First-principles data

Formula & Space group & Case & Functional & Result \\
\hline
Sc$_{5}$RbTe$_{7}$Se & No. 8 & - & DFT-r2SCAN & m$_{h}$* (harmonic average over directions) 0.269 m_0; ΔH$_{mix}$ relative to RbSc$_{5}$Te$_{8}$ (C2/m) and RbSc$_{5}$Se$_{8}$ (C2/m) -4.119 meV atom⁻¹ \\
wurtzite BeO & P63mc & electrons & PBEsol on HSE06 bands & charge-carrier drift mobility μ at a temperature of 300 K 450 cm²/Vs; weighted mobility μ$_{w}$ at 300 K 200 cm²/Vs; carrier diffusion coefficient at 300 K 12 cm²/s; momentum relaxation time at 300 K 150 fs; acoustic phonon contribution to resistivity (to the nearest 5%) 50; conductivity effective mass at 300 K 0.59 m_0 \\